compound; space group; theory; cohesive energy by the RPA [eV per atom]; formation energy by the RPA [eV per atom]
monoclinic Sr(H2PO2)2; C2/c; the RPA on formation and cohesion (on r²SCAN's orbitals); 4.11; -1.62
chalcopyrite BeGeP2; -; the RPA on formation and cohesion (on r²SCAN's orbitals); 3.82; -0.39